DFT results

Al5 Pt2 Rh3 (P4/mmm, No. 123)
functional: PBEsol
remark: without LO-TO splitting
maximum zone-center phonon frequency (no LO-TO splitting): 374 1/cm

La1 Ni2 Zn10 (Fmmm, No. 69)
functional: r2SCAN
ε″ (interband, 3 eV): 12
ε″ (interband, 5 eV): 6.9

α-GaN, lithium at an interstitial site (Liᵢ), in the growth regime where the defect forms most readily
functional: r2SCAN with HSE06 band edges
defect formation energy with EF halfway between the VBM and CBM: 0.82 eV

TiV7O12 (P1)
functional: r2SCAN+U
largest sphere-integrated spin magnetic moment: 1.77 Bohr magnetons